formula & symmetry & method & computed smallest vertical gap minus fundamental gap at the TASK level [eV] \\
\hline
Zn2GeTe4 & I-42m & TASK & 0.50 \\